[r2SCAN meta-GGA] BaGeSi₃O₉ (P-6c2): u_rms of O along c at 298 K = 0.096 angstrom, rms displacement of O perpendicular to c at 298 K = 0.084 angstrom
[r2SCAN shifted to the HSE06 gap] PbGaPuO₅ (C2/c): refractive index extrapolated to infinite wavelength = 2.20, ε_inf = 4.82, refractive index at a wavelength of 589 nm = 2.33, optical anisotropy Δn in the long-wavelength limit = 0.049, optical birefringence at 589 nm = 0.100, energy at which direct absorption first reaches 1 per micrometre = 2.33 eV
[HSE06 hybrid DFT] MgCoTeO₆ (P312): calculated lowest direct bandgap = 2.59 eV, calculated band gap including spin-orbit coupling = 2.58 eV
[r2SCAN meta-GGA] ZrNbN₂ (10-10) (P6₃/mmc): surface energy σ = 1.90 J/m2
[r2SCAN+rVV10] NaBC6H3F5 (P21), (001) surface, ending in F over F and C: cleavage energy = 12.0 meV/Å^2, isotropic part of the surface stress tensor (positive for tension) = 0.0 N/m
[r2SCAN meta-GGA] Y6MnGe2S14 (P3): 4d orbital population per Y atom (occupied states) = 1.7, 3d orbital population per Mn atom (occupied states) = 5.3, barycentre of the filled part of the Mn 3d band referenced to the valence band edge Ev = -2.59 eV, 4s orbital population per Ge atom (occupied states) = 1.2, barycentre of the filled part of the Ge 4s band referenced to the valence band edge Ev = -10.71 eV, 4p orbital population per Ge atom (occupied states) = 2.2
[r2SCAN meta-GGA] CuAl₇Ti₈N₁₆ (1 0 -3) (P-1): vacuum work function = 2.89 eV
[r2SCAN meta-GGA] RuOsP4 (P2/m): elastic stiffness constant C11 = 432 GPa, elastic stiffness constant C12 = 136 GPa, elastic stiffness constant C13 = 126 GPa, elastic stiffness constant C22 = 346 GPa, elastic stiffness constant C23 = 47.2 GPa, elastic stiffness constant C33 = 539 GPa
[PET-MAD-S 1.6 (machine-learned potential)] Pb₃SnS₂Se₂ (Cmmm), pressurized to 4 GPa: lowest zone-center optical phonon frequency (negative if imaginary) = -70.80 cm^-1
[r2SCAN meta-GGA] TaV₂W₃Mo₆ (Cmmm): average Bader volume per Ta atom = 16.4 Å3, average Bader volume per V atom = 11.6 Å3, average Bader volume per W atom = 16.3 Å3, average Bader volume per Mo atom = 16.2 Å3
[r2SCAN meta-GGA] ordered Hg₀.₅Zn₀.₅S₀.₅Se₀.₅ (R3m), -0.5% (0001) biaxial strain: out-of-plane strain ε⊥ for the (0001) orientation = 0.382 %
[HSE06 + spin-orbit coupling] AlAsSb (Sb fraction 0.125)–SiGe (Ge fraction 0.96875) heterointerface, (110) orientation, at the in-plane lattice constant of Ge (remark: this method failed a lab check: barrier for electrons): band offset CBM(Si₀.₀₃₁₂₅Ge₀.₉₆₈₇₅) − CBM(AlAs₀.₈₇₅Sb₀.₁₂₅) = 0.068 eV